Simulation summary

crystal, space group, method, result
hexagonal hafnium zirconium vanadium nitride (Hf₂ZrV₃N₆), P-62m, TPSS, unit cell volume (12 atoms) 124.1 Å³
tetragonal RhPt₂Mg₃ intermetallic, P4/mmm, MACE-MPA-0 (machine-learned potential), unit cell volume (Z = 1) 93.09 Å³
orthorhombic BaCa₂Sn intermetallic, Cmcm, r²SCAN, unit cell volume 640.4 Å³; number of formula units Z 4; volume per atom 40.03 Å³
monoclinic Ga₂S₂Se, Cm, PBEsol, unit cell volume 490.0 Å³; number of formula units Z 4